Calculated properties

Crystal	Space group	Theory	Result
Ni6GeSb	P4/mmm	r2SCAN	EFG tensor eigenvalue Vzz for Ge -1.26 ×10²¹ V/m²; ηQ(Ge) 0.00; abs(CQ) for Ge 5.95 MHz; highest nuclear quadrupole resonance frequency of germanium 0.992 MHz; EFG tensor eigenvalue Vzz for Sb 3.13 ×10²¹ V/m²; ηQ(Sb) 0.00
KMgH3	Pm-3m	r2SCAN	EFG tensor eigenvalue Vzz for K 0.00 ×10²¹ V/m²; EFG tensor eigenvalue Vzz for Mg 0.00 ×10²¹ V/m²; EFG tensor eigenvalue Vzz for H 0.52 ×10²¹ V/m²; ηQ(H) 0.00; abs(CQ) for H 0.036 MHz; highest nuclear quadrupole resonance frequency of hydrogen 0.027 MHz
Ba3SrRe2N6	P-3m1	r2SCAN	EFG tensor eigenvalue Vzz for Sr -9.26 ×10²¹ V/m²; ηQ(Sr) 0.00; abs(CQ) for Sr 68.3 MHz; highest nuclear quadrupole resonance frequency of strontium 11.4 MHz; EFG tensor eigenvalue Vzz for Re 67.9 ×10²¹ V/m²; ηQ(Re) 0.00
hafnium rhodium germanide Hf2RhGe2	P4/mbm	r2SCAN	EFG tensor eigenvalue Vzz for Hf -12.6 ×10²¹ V/m²; ηQ(Hf) 0.75; abs(CQ) for Hf 1026 MHz; highest nuclear quadrupole resonance frequency of hafnium 206 MHz; EFG tensor eigenvalue Vzz for Rh -8.11 ×10²¹ V/m²; ηQ(Rh) 0.00
strontium palladium phosphide Sr3Pd20P6	Fm-3m	r2SCAN	EFG tensor eigenvalue Vzz for P 0.25 ×10²¹ V/m²; ηQ(P) 0.00
Sc-Hf-Al compound ScHf2Al2	P4/mbm	r2SCAN	EFG tensor eigenvalue Vzz for Sc 1.22 ×10²¹ V/m²; ηQ(Sc) 0.00; abs(CQ) for Sc 6.49 MHz; highest nuclear quadrupole resonance frequency of scandium 1.39 MHz; EFG tensor eigenvalue Vzz for Hf -26.1 ×10²¹ V/m²; ηQ(Hf) 0.40
yttrium rhodium platinum silicide Y2RhPtSi4	Amm2	r2SCAN	EFG tensor eigenvalue Vzz for Rh 1.05 ×10²¹ V/m²
lanthanum zinc germanide La2Zn5Ge3	Ibam	r2SCAN	EFG tensor eigenvalue Vzz for La 4.23 ×10²¹ V/m²; ηQ(La) 0.13; abs(CQ) for La 21.1 MHz; highest nuclear quadrupole resonance frequency of lanthanum 4.51 MHz
Pt-Ag-Zn compound PtAgZn6	P-6m2	r2SCAN	EFG tensor eigenvalue Vzz for Ag 0.58 ×10²¹ V/m²; ηQ(Ag) 0.00
K2SnI2Cl2	C2/m	r2SCAN+rVV10	EFG tensor eigenvalue Vzz for I -21.0 ×10²¹ V/m²; ηQ(I) 0.04; abs(CQ) for I 349 MHz; highest nuclear quadrupole resonance frequency of iodine 105 MHz; EFG tensor eigenvalue Vzz for Cl 5.99 ×10²¹ V/m²; ηQ(Cl) 0.09
Mn-Fe compound MnFe7	Im-3m	r2SCAN	EFG tensor eigenvalue Vzz for Mn 0.00 ×10²¹ V/m²
LaPd5	Cmmm	r2SCAN	EFG tensor eigenvalue Vzz for La 2.76 ×10²¹ V/m²; ηQ(La) 0.40; abs(CQ) for La 13.7 MHz; highest nuclear quadrupole resonance frequency of lanthanum 2.90 MHz
palladium zinc bismuth arsenide Pd7ZnBi2As2	C2/m	r2SCAN	EFG tensor eigenvalue Vzz for Bi -21.5 ×10²¹ V/m²; ηQ(Bi) 0.26; abs(CQ) for Bi 219 MHz; highest nuclear quadrupole resonance frequency of bismuth 36.3 MHz; EFG tensor eigenvalue Vzz for As -6.51 ×10²¹ V/m²; ηQ(As) 0.09
Y-Ni-Al compound YNi2Al	Pmmn	r2SCAN	EFG tensor eigenvalue Vzz for Al 3.03 ×10²¹ V/m²; ηQ(Al) 0.40; abs(CQ) for Al 10.7 MHz; highest nuclear quadrupole resonance frequency of aluminum 3.12 MHz
SrS3O10	P21/c	r2SCAN	EFG tensor eigenvalue Vzz for Sr 2.51 ×10²¹ V/m²; ηQ(Sr) 0.85; abs(CQ) for Sr 18.5 MHz; highest nuclear quadrupole resonance frequency of strontium 2.90 MHz
Co2SbTe2	P63/mmc	r2SCAN+rVV10	EFG tensor eigenvalue Vzz for Co -0.54 ×10²¹ V/m²; ηQ(Co) 0.00; abs(CQ) for Co 5.44 MHz; highest nuclear quadrupole resonance frequency of cobalt 1.17 MHz; EFG tensor eigenvalue Vzz for Sb 16.3 ×10²¹ V/m²; ηQ(Sb) 0.00
CaSn2N2	R-3m	r2SCAN+rVV10	EFG tensor eigenvalue Vzz for Ca -1.08 ×10²¹ V/m²; ηQ(Ca) 0.00; abs(CQ) for Ca 1.06 MHz; highest nuclear quadrupole resonance frequency of calcium 0.228 MHz; EFG tensor eigenvalue Vzz for Sn -19.9 ×10²¹ V/m²; ηQ(Sn) 0.00
LaPuNIBr2	C2/m	r2SCAN+rVV10	EFG tensor eigenvalue Vzz for La -7.85 ×10²¹ V/m²; ηQ(La) 0.79; abs(CQ) for La 39.1 MHz; highest nuclear quadrupole resonance frequency of lanthanum 7.82 MHz; EFG tensor eigenvalue Vzz for N 2.06 ×10²¹ V/m²; ηQ(N) 0.86
Hf4Zn3In	Pmmm	r2SCAN	EFG tensor eigenvalue Vzz for In -8.61 ×10²¹ V/m²; ηQ(In) 0.40; abs(CQ) for In 161 MHz; highest nuclear quadrupole resonance frequency of indium 26.4 MHz
Ag-Zn-Al compound AgZn5Al	C2/c	r2SCAN	EFG tensor eigenvalue Vzz for Ag 6.42 ×10²¹ V/m²; ηQ(Ag) 0.37; EFG tensor eigenvalue Vzz for Al 2.40 ×10²¹ V/m²; ηQ(Al) 0.60; abs(CQ) for Al 8.52 MHz; highest nuclear quadrupole resonance frequency of aluminum 2.41 MHz
YFe	P63/mmc	r2SCAN+rVV10	EFG tensor eigenvalue Vzz for Y -0.35 ×10²¹ V/m²; ηQ(Y) 0.00
Sr-Au-Pb compound Sr2Au2Pb	Cmmm	r2SCAN	EFG tensor eigenvalue Vzz for Sr 1.17 ×10²¹ V/m²; ηQ(Sr) 0.46; abs(CQ) for Sr 8.61 MHz; highest nuclear quadrupole resonance frequency of strontium 1.41 MHz; EFG tensor eigenvalue Vzz for Pb 21.3 ×10²¹ V/m²; ηQ(Pb) 0.76
silver vanadium telluride AgV4Te8	F-43m	r2SCAN+rVV10	EFG tensor eigenvalue Vzz for Ag 0.00 ×10²¹ V/m²; EFG tensor eigenvalue Vzz for V 0.19 ×10²¹ V/m²; ηQ(V) 0.00; abs(CQ) for V 0.234 MHz; highest nuclear quadrupole resonance frequency of vanadium 0.050 MHz
YSc2Ru	P4/mmm	r2SCAN	EFG tensor eigenvalue Vzz for Y -7.17 ×10²¹ V/m²; ηQ(Y) 0.00; EFG tensor eigenvalue Vzz for Sc -0.43 ×10²¹ V/m²; ηQ(Sc) 0.00; abs(CQ) for Sc 2.31 MHz; highest nuclear quadrupole resonance frequency of scandium 0.496 MHz